{"compound": "AgMnO2", "space_group": "C2/m", "method": "r²SCAN+SOC", "MAE density [MJ/m³]": 1.92, "E_MAE [meV per magnetic atom]": 0.60}
{"compound": "FeAlF6", "space_group": "P-31c, No. 163", "method": "r²SCAN+SOC", "MAE density [MJ/m³]": -0.16, "E_MAE [meV per magnetic atom]": -0.089}
{"compound": "Zr2CoNi9", "space_group": "P4/mmm", "method": "r²SCAN+SOC", "MAE density [MJ/m³]": 0.46, "E_MAE [meV per magnetic atom]": 0.21, "magnetic anisotropy field HK [T]": 3.4, "hardness parameter κ": 2.21, "upper limit of the energy product [kJ/m³]": 24, "magnetization due to electron spin [T]": 0.35}
{"compound": "ScCoRuAl", "space_group": "F-43m, No. 216", "method": "r²SCAN+SOC", "MAE density [MJ/m³]": 0.25, "E_MAE [meV per magnetic atom]": 0.090}
{"compound": "BiMnInO6", "space_group": "P-31c", "method": "r²SCAN+SOC", "MAE density [MJ/m³]": 0.20, "E_MAE [meV per magnetic atom]": 0.13}
{"compound": "Sr2Mn(OH)6", "space_group": "P21/c", "method": "r²SCAN+SOC", "MAE density [MJ/m³]": 0.0088, "E_MAE [meV per magnetic atom]": 0.0081}
{"compound": "V4O3F9", "space_group": "P1, No. 1", "method": "r²SCAN+SOC", "MAE density [MJ/m³]": 0.029, "E_MAE [meV per magnetic atom]": 0.0092, "magnetization due to electron spin [T]": 0.29}
{"compound": "VMn3Rh4", "space_group": "Pmmm", "method": "r²SCAN+SOC", "MAE density [MJ/m³]": 0.66, "E_MAE [meV per magnetic atom]": 0.15, "magnetic anisotropy field HK [T]": 1.1, "hardness parameter κ": 0.61, "upper limit of the energy product [kJ/m³]": 437, "magnetization due to electron spin [T]": 1.48}
{"compound": "ScFeNiGe2", "space_group": "I-4m2", "method": "r²SCAN+SOC", "MAE density [MJ/m³]": -1.08, "E_MAE [meV per magnetic atom]": -0.51}
{"compound": "Ti2Co3", "space_group": "I4/mmm, No. 139", "method": "r²SCAN+SOC", "MAE density [MJ/m³]": -0.81, "E_MAE [meV per magnetic atom]": -0.11, "magnetization due to electron spin [T]": 0.57}
{"compound": "Fe2TiIn", "space_group": "P4/mmm, No. 123", "method": "r²SCAN+SOC", "MAE density [MJ/m³]": 1.76, "E_MAE [meV per magnetic atom]": 0.33, "magnetic anisotropy field HK [T]": 6.4, "hardness parameter κ": 2.17, "upper limit of the energy product [kJ/m³]": 93, "magnetization due to electron spin [T]": 0.69}
{"compound": "Co2Ni9Pd", "space_group": "P4/mmm, No. 123", "method": "r²SCAN+SOC", "MAE density [MJ/m³]": -1.05, "E_MAE [meV per magnetic atom]": -0.078, "magnetization due to electron spin [T]": 0.95}
{"compound": "BaMn3As3", "space_group": "P63/m, No. 176", "method": "r²SCAN+SOC", "MAE density [MJ/m³]": -1.19, "E_MAE [meV per magnetic atom]": -0.38}
{"compound": "MnFeSi", "space_group": "P-62m, No. 189", "method": "r²SCAN+SOC", "MAE density [MJ/m³]": 2.61, "E_MAE [meV per magnetic atom]": 0.29, "magnetic anisotropy field HK [T]": 4.1, "hardness parameter κ": 1.14, "upper limit of the energy product [kJ/m³]": 502, "magnetization due to electron spin [T]": 1.59}
{"compound": "CaCrIn5", "space_group": "P4/mmm, No. 123", "method": "r²SCAN+SOC", "MAE density [MJ/m³]": 0.34, "E_MAE [meV per magnetic atom]": 0.36, "magnetic anisotropy field HK [T]": 3.5, "hardness parameter κ": 2.66, "upper limit of the energy product [kJ/m³]": 12, "magnetization due to electron spin [T]": 0.25}
{"compound": "V3Pd2", "space_group": "I4/mmm, No. 139", "method": "r²SCAN+SOC", "MAE density [MJ/m³]": 0.19, "E_MAE [meV per magnetic atom]": 0.041}
{"compound": "HfNi12Al3", "space_group": "P4/mmm, No. 123", "method": "r²SCAN+SOC", "MAE density [MJ/m³]": -0.063, "E_MAE [meV per magnetic atom]": -0.010, "magnetization due to electron spin [T]": 0.16}
{"compound": "Fr2NaFeF6", "space_group": "Fm-3m, No. 225", "method": "r²SCAN+SOC", "MAE density [MJ/m³]": -0.023, "E_MAE [meV per magnetic atom]": -0.025}
{"compound": "C8H10MnN12", "space_group": "P-1", "method": "r²SCAN+SOC", "MAE density [MJ/m³]": 0.035, "E_MAE [meV per magnetic atom]": 0.068, "magnetization due to electron spin [T]": 0.19}
{"compound": "NiPt", "space_group": "P4/nmm, No. 129", "experiment": "NiPt (disordered, Fm-3m): saturation moment per atom = 0.25 μB (disordered, vibrating sample magnetometer)", "method": "r²SCAN+SOC", "MAE density [MJ/m³]": 2.48, "E_MAE [meV per magnetic atom]": 0.40, "magnetic anisotropy field HK [T]": 13, "hardness parameter κ": 3.82, "upper limit of the energy product [kJ/m³]": 42, "magnetization due to electron spin [T]": 0.46}
{"compound": "Mn(NH3)2Cl2", "space_group": "C2/m, No. 12", "method": "r²SCAN+SOC", "MAE density [MJ/m³]": 0.097, "E_MAE [meV per magnetic atom]": 0.075}
{"compound": "FeTi5N6", "space_group": "C2/m, No. 12", "method": "r²SCAN+SOC", "MAE density [MJ/m³]": 0.042, "E_MAE [meV per magnetic atom]": 0.030, "magnetic anisotropy field HK [T]": 0.25, "hardness parameter κ": 0.54, "upper limit of the energy product [kJ/m³]": 36, "magnetization due to electron spin [T]": 0.43}
{"compound": "Fe2Ni8Ir", "space_group": "C2/m, No. 12", "method": "r²SCAN+SOC", "MAE density [MJ/m³]": 0.93, "E_MAE [meV per magnetic atom]": 0.071, "hardness parameter κ": 0.92, "upper limit of the energy product [kJ/m³]": 273, "magnetization due to electron spin [T]": 1.17}
{"compound": "MnRhPtGa", "space_group": "I-4m2", "method": "r²SCAN+SOC", "MAE density [MJ/m³]": 3.30, "E_MAE [meV per magnetic atom]": 1.2}